First-principles data

Formula  Space group  Functional  Minimum waveguide pitch (two guides, λ = 450 nm) [nm]
AlTiNbO6  P42nm  MPB, on r2SCAN with the gap of HSE06  556